First-principles data

RhZrHf [#107]
functional: r2SCAN meta-GGA
G-modulus: 57.8 GPa
Young's modulus: 153 GPa
Poisson's ratio: 0.33
ρ: 10.9 g cm⁻³
bulk modulus under hydrostatic loading: 148 GPa
A$_U$: 0.19

SnP2O7 [P-1]
functional: r2SCAN meta-GGA
G-modulus: 30.6 GPa
Young's modulus: 74.5 GPa
Poisson's ratio: 0.22
ρ: 3.58 g cm⁻³
bulk modulus under hydrostatic loading: 41.9 GPa
A$_U$: 3.4